First-principles data

According to PET-OMat-S (machine-learned potential), SmCuGe (Cmcm) has a unit cell volume (Z = 4) of 242.6 Å³.
At the r2SCAN+U level, Na2Mn3Cl8 (C2/m) shows a unit cell volume of 632.1 Å³ and a number of atoms in the cell of 26.